Calculated properties

Crystal, Space group, Method, Isotropic shear modulus μ (Hill approximation) [GPa], Modulus of elasticity (Hill average) [GPa], Elastic stiffness c11 [GPa], Elastic stiffness c12 [GPa], Elastic stiffness c13 [GPa], Elastic stiffness c33 [GPa]
NaBaBi, "P4/nmm, no. 129", PET-OMat-S (machine-learned potential), 14.30, 35.38, 44.74, 11.04, 14.79, 32.44